First-principles data

1. Pd7InSb2P2 (I4/mmm): DFT (r2SCAN) CIE 1976 lightness 85, CIELAB a* 1, b* 3, C* value in CIELAB color space 3
2. LaY3Pd4 (Pm): DFT (r2SCAN) CIE 1976 lightness 76, CIELAB a* 1, b* 7, C* value in CIELAB color space 7
3. ScRu2Ge (P4/mmm): DFT (r2SCAN) CIE 1976 lightness 72, CIELAB a* -3, b* 0.00, C* value in CIELAB color space 3
4. Cs2InSbI6 (R-3): r²SCAN+rVV10 CIE 1976 lightness 62, CIELAB a* 23, b* 18, C* value in CIELAB color space 29
5. FeBe5 (F-43m): DFT (r2SCAN) CIE 1976 lightness 75, CIELAB a* 1, b* -2, C* value in CIELAB color space 2
6. HfZrRh (I4mm): DFT (r2SCAN) CIE 1976 lightness 81, CIELAB a* -3, b* 5, C* value in CIELAB color space 5
7. Hf3Te4 (P63/m): r²SCAN+rVV10 CIE 1976 lightness 64, CIELAB a* -6, b* 4, C* value in CIELAB color space 7
8. Cs2NaCaF6 (Fm-3m): DFT (r2SCAN) CIE 1976 lightness 17, CIELAB a* -2, b* -5, C* value in CIELAB color space 5
9. TaCu2Zn (P4mm): DFT (r2SCAN) CIE 1976 lightness 73, CIELAB a* 10, b* 4, C* value in CIELAB color space 11
10. V2Ru5P (Pbam): DFT (r2SCAN) CIE 1976 lightness 84, CIELAB a* 1, b* -1, C* value in CIELAB color space 1
11. Heusler PrCu2In: DFT (r2SCAN) CIE 1976 lightness 78, CIELAB a* -3, b* 7, C* value in CIELAB color space 8
12. Ca2CeN2 (R-3m): r²SCAN+rVV10 CIE 1976 lightness 54, CIELAB a* -3, b* -6, C* value in CIELAB color space 7